First-principles data

According to HSE06, tetragonal NiCu4 in No. 87 has a N(E) within ~0.2 eV of EF of 0.286 states/eV per atom.
At the r2SCAN+rVV10 level, rhombohedral SnCd4Se4Te in No. 160 (at the lattice parameters of SnGe4Se4Te) shows a mean nearest-neighbour (NN) spacing of 2.878 Å and a mean distance d_avg of the 6 nearest atoms from the Cd site of 2.885 Å.
At the PBEsol level, tetragonal CdAs2 in No. 98 (uniaxially strained by -1.6% along [110]) shows a mean atomic volume of 24.4 Å^3/atom.
At the r2SCAN + spin-orbit coupling level, n-type carriers in monoclinic RbZn4(BO3)3 in No. 13 shows a thermopower at 300 K for a doping level of 1e+18 cm⁻³ of -397 μV/K, a thermopower at 300 K for a doping level of 1e+19 cm⁻³ of -207 μV/K and a thermopower at 300 K for a doping level of 1e+20 cm⁻³ of -66 μV/K.
At the r2SCAN level, tetragonal Ta4GeP in No. 124 shows a per-atom electron population of the occupied Ta(5d) states of 4.1, a normalized first moment of the occupied Ta 5d projected density of states about EF of -2.80 eV, a per-atom electron population of the occupied Ge(4s) states of 1.2, a normalized first moment of the occupied Ge 4s projected density of states about EF of -10.41 eV, a per-atom electron population of the occupied Ge(4p) states of 3.0 and a normalized first moment of the occupied Ge 4p projected density of states about EF of -4.70 eV.
According to r2SCAN, alpha-SrGeO3 has a modulus of rigidity of 38 GPa and a Young's modulus of elasticity of 97 GPa.
According to r2SCAN + spin-orbit coupling, BaNiC2 in Amm2 (remark: The undoped crystal's own electrons and holes change the coefficient by 10 μV/K or more up to 10¹⁸ per cm³ at 300 K, up to 10²⁰ at 600 K and up to 10²⁰ at 900 K, and the second set's often at heavier doping and lower temperature too. Those values, of which some even have their sign reversed, hang on the gap, and on giving electrons and holes the same relaxation time. r2SCAN usually makes a gap too narrow. HSE06 gives these bands a gap of 0.77 eV) has a Seebeck coefficient Sa of the undoped material at 300 K of -450 μV/K, a Seebeck coefficient Sa of the undoped material at 600 K of -355 μV/K, a Seebeck coefficient Sa of the undoped material at 900 K of -327 μV/K, a Seebeck coefficient along b at zero doping and T = 300 K of -298 μV/K, a Seebeck coefficient along b at zero doping and T = 600 K of -215 μV/K and a Seebeck coefficient along b at zero doping and T = 900 K of -164 μV/K.
According to PBEsol, orthorhombic Y2Co3RhB4C2 in No. 21 has an enthalpy of formation of -0.52 eV/atom.